First-principles data

Q: What does HSE give for an Ag_Zr center in zirconia (ZrO2) (Pca21, orthorhombic)?
A: The emission bandwidth at 300 K for electron capture by a center of charge -2 is 0.69 eV.

Task: estimate the r²SCAN+rVV10 with HSE06 band edges result for Re on W's site in 3R-WS2 (R3m).
Answer: PL FWHM (300 K, hole capture, initial charge 0) 0.21 eV

Task: estimate the r²SCAN with HSE06 band edges result for a V_Zn center in Mg2ZnS3 (Cc, monoclinic) (remark: further charges may be stable).
Answer: emission bandwidth at 300 K for electron capture by a center of charge -1 0.43 eV

Task: estimate the r²SCAN+rVV10 with HSE06 band edges result for a S_Sn center in Sr2SnS4 (Ama2, orthorhombic) (remark: further charges may be stable).
Answer: PL FWHM (300 K, hole capture, initial charge -2) 0.47 eV